r²SCAN+U gives CaW2O10P2 [Fddd] a T_MFA of 560 K, a paramagnetic Curie–Weiss temperature of 560 K and an energy span of the magnon dispersion of 356 meV.

r2SCAN meta-GGA gives a PdSn4 contact on GaN (0001) a specific interfacial energy of 1.18 J m-2.

r²SCAN+rVV10 predicts that Am2TlI6 [P-31m] has a ΔE_f of -1.32 eV atom⁻¹.

r2SCAN meta-GGA gives UNiRbS3 [Cmcm] a magnetic moment at the Ni site of -0.72 μ_B and a magnetic moment at the U site of 1.74 μ_B.

r2SCAN meta-GGA gives Ni2ErP2 [I4/mmm] a room-temperature resistivity of 17.0 uOhm cm.

HSE06 hybrid DFT gives an Al vacancy (VAl) in Al2InAs3 [Cc] (site 4a at 0.0 0.25 0.5) (remark: further charges may be stable) a charge-state transition level (+/2-) referenced to the VBM of 1.04 eV, a charge-state transition level (+/2-) under the CBM of 1.00 eV, a charge-state transition level (2-/3-) referenced to the VBM of 1.15 eV and a charge-state transition level (2-/3-) under the CBM of 0.89 eV.

r²SCAN+rVV10, at 300 K with vibrations gives ZrOTe [P4/nmm] a phonon-corrected volume V at 300 K from the r2SCAN meta-GGA of 20.14 Å³/atom.

r2SCAN meta-GGA predicts that Sn2IrLa [Cmcm] has an imaginary part of the interband dielectric function at 3 eV of 13 and an imaginary part of the interband dielectric function at 5 eV of 11.

r²SCAN with spin–orbit coupling gives CB electrons in Sn2Ba [P-3m1] (remark: The undoped crystal's own electrons and holes change the coefficient by 10 μV/K or more up to 10²⁰ per cm³ at 300 K, up to 10²⁰ at 600 K and up to 10²⁰ at 900 K, and the second set's often at heavier doping and lower temperature too. Those values, of which some even have their sign reversed, hang on the overlap, and on giving electrons and holes the same relaxation time. r2SCAN can close a real gap. HSE06 gives these bands no gap) a peak τ-scaled power factor σS²/τ at 300 K of 27 ×10¹⁰ W/(m K² s), a peak τ-scaled power factor σS²/τ at 600 K of 71 ×10¹⁰ W/(m K² s) and a peak τ-scaled power factor σS²/τ at 900 K of 110 ×10¹⁰ W/(m K² s).

r2SCAN meta-GGA predicts that the (001) surface of In2O(PO4) [P-1] (ending in O over In and In, from the bulk band edges) has a valence band maximum below the vacuum level of 5.85 eV.

r2SCAN meta-GGA gives Ga2Ir2Y [I4/mmm] a mean imaginary dielectric constant ε₂ due to interband transitions at wavelengths of 800 to 2500 nm of 19.

r2SCAN meta-GGA gives AlMnCr [I4mm] a B_0 of 217 GPa.